{"formula": "rock salt RbCl", "xc": "DFT (PBEsol)", "bulk modulus [GPa]": 17, "lab value": "bulk modulus 16 GPa (NaCl type)"}